First-principles data

With DFT (r2SCAN), we obtain for CrMn3Pd12 (space group P4/mmm) a log moment slope with log volume of 0.37 and a hydrostatic bulk modulus of 163 GPa. With r2SCAN+rVV10 with HSE06 band edges, we obtain for the Bi4Ge3O12(110)/rhombohedral LaAlO3(10-14) heterojunction, fit 2 a valence offset (film less substrate) of -0.883 eV and a conduction offset (film less substrate) of -1.54 eV. With DFT (r2SCAN), we obtain for Sc4As2PS (space group P2/m) a resistivity times mean free path along worst axis of 22.7 ×10⁻¹⁶ Ω m². With DFT (r2SCAN), we obtain for the (0001) surface of La6WO12 (space group R-3) a surface ionization energy of 5.5 eV.